Simulation summary

According to r²SCAN with HSE06 band edges, In on the Zn site (InZn) in ZnInAlO4 [#63] (in the growth that favours it most) has a defect formation energy at the valence band maximum (q = +1) of -2.12 eV and a defect formation energy at the valence band maximum (q = 0) of 1.18 eV. According to r²SCAN+rVV10 shifted to the HSE06 gap, C16H14BN6Tl [#4] has a refractive index (589 nm, 25° from c) of 1.90, a refractive index n along [010] at λ = 589 nm of 1.94 and a refractive index for 589 nm light polarised at an angle of 16° to the a-axis of 1.96. At the DFT (r2SCAN) level, Sr4OF6 [#137] shows a calculated density of 4.13 g cm⁻³, a decomposition energy (negative if stable) of 36 meV/atom and an atomisation energy per atom of 5.37 eV/atom. At the r²SCAN + SOC level, holes in hexagonal perovskite rubidium magnesium hydride [#194] shows a Seebeck coefficient α for a doping density of 1e+18/cm³ at 900 K of 724 μV/K, a Seebeck coefficient α for a doping density of 1e+19/cm³ at 900 K of 526 μV/K, a Seebeck coefficient α for a doping density of 1e+20/cm³ at 900 K of 329 μV/K and a Seebeck coefficient α for a doping density of 1e+21/cm³ at 900 K of 140 μV/K. At the DFT (r2SCAN) level, nickel disilicide [#225] (+4.5% shear strain between [110] and [001]) shows a lowest optical-branch frequency at the BZ center (negative for an imaginary mode) of 297.5 1/cm. At the r²SCAN+rVV10 level, Ce4Te3S4 [#12] shows a theoretical energy band gap of 0.60 eV. At the DFT (r2SCAN) level, orthorhombic carnegieite NaAlSiO4 shows an electron effective mass m* of 0.50 mₑ. At the r²SCAN+rVV10 level, α-GaGeTe(0001)/trigonal SrMg2Bi2(0001) shows an interface separation energy of 0.29 J/m^2 and a shortest distance across the interface of 3.28 Å. According to DFT (r2SCAN), HfV3P2 [#107] has a lowest optical-branch frequency at the BZ center (negative for an imaginary mode) of 122.3 1/cm. At the hybrid DFT (HSE06) level, CaIn2Te4 [#87] shows a lowest optical-branch frequency at the BZ center (negative for an imaginary mode) of -26.82 1/cm. At the DFT (r2SCAN) level, Ag2Ta4O11 [#167] shows a V/N of 12.1 Å³/atom. At the DFT (r2SCAN) level, Ba2Pt6SiSb [#12] shows a n(Ba 5p) per atom summed over filled states of 6.0, a centre of gravity of the occupied Ba 5p states with respect to the Fermi energy of -13.37 eV, a n(Pt 5d) per atom summed over filled states of 9.2, a centre of gravity of the occupied Pt 5d states with respect to the Fermi energy of -3.15 eV, a n(Si 3p) per atom summed over filled states of 2.9 and a centre of gravity of the occupied Si 3p states with respect to the Fermi energy of -4.26 eV. According to r²SCAN+U, CoMnSc2O6 [#14] has a cv at 298 K of 0.626 J/(g K). According to r²SCAN+rVV10 shifted to the HSE06 gap, K3La3CeSe8 [#166] has a n(0) of 2.24, an ion-clamped dielectric constant of 5.01, a 589 nm refractive index of 2.45, a long-wavelength birefringence of 0.200, a Δn at 589 nm of 0.327 and a threshold energy for direct absorption of 1 per micrometer of 2.41 eV. According to DFT (LDA), ZrTiSnS6 [P3m1] has a theoretical energy band gap of 0.37 eV. At the r²SCAN+rVV10 with HSE06 band edges level, P-3m1 Nd2O2S(0001) on P63/mmc MoTe2(0001) (remark: 4f levels left out) shows an Ev(Nd2O2S) - Ev(MoTe2) of -0.379 eV and an Ec(Nd2O2S) - Ec(MoTe2) of 2.30 eV. According to hybrid DFT (HSE06), Sr5Al2As6(110) [#55] (Al-terminated, with As beneath, from the bulk band edges) has an E_vac − E_CBM of 3.69 eV. According to DFT (r2SCAN), Sc7Rh2Se2 [Imm2] has an ε2 at 0.5 eV excluding the intraband (Drude) term of 53, an ε2 at 0.75 eV excluding the intraband (Drude) term of 41, an ε2 at 1 eV excluding the intraband (Drude) term of 35, an ε2 at 1.25 eV excluding the intraband (Drude) term of 27, an ε2 at 1.5 eV excluding the intraband (Drude) term of 18 and an ε2 at 2 eV excluding the intraband (Drude) term of 12. At the PET-OMat-S (machine-learned potential) level, HfNb2TaC4 [#25] shows a bulk modulus B0 of 276 GPa. According to hybrid DFT (HSE06), a native F interstitial (F_i) in Pr5Si2O8(SeO3)3F [#2] (remark: 4f levels left out) has a charge-state transition level (-1/+1) referenced to the VBM of 1.68 eV and a charge-state transition level (-1/+1) under the CBM of 3.91 eV. At the HSE06 + SOC level, holes in cubic perovskite barium zirconium oxide shows a Seebeck coefficient α for a doping density of 1e+18/cm³ at 900 K of 852 μV/K, a Seebeck coefficient α for a doping density of 1e+19/cm³ at 900 K of 654 μV/K, a Seebeck coefficient α for a doping density of 1e+20/cm³ at 900 K of 455 μV/K and a Seebeck coefficient α for a doping density of 1e+21/cm³ at 900 K of 258 μV/K. According to DFT (r2SCAN), Ba2Pd2Au [#71] has an abs. cross section per particle volume (small sphere in water, 400–700 nm) of 19 μm²/μm³ and an abs. cross section per particle volume (small sphere in water, 700–1350 nm) of 7.0 μm²/μm³. According to r²SCAN+U, BaLuCo4O7 [#33] has a ⟨q_Bader⟩(Ba) of 1.60 e, a ⟨q_Bader⟩(Lu) of 2.22 e, a ⟨q_Bader⟩(Co) of 1.36 e and a ⟨q_Bader⟩(O) of -1.32 e. According to DFT (r2SCAN), BaAgZnGe2 [#119] has a n(Ge 4s) per atom summed over filled states of 1.6, a centre of gravity of the occupied Ge 4s states with respect to the Fermi energy of -8.43 eV, a n(Ge 4p) per atom summed over filled states of 3.6 and a centre of gravity of the occupied Ge 4p states with respect to the Fermi energy of -2.56 eV.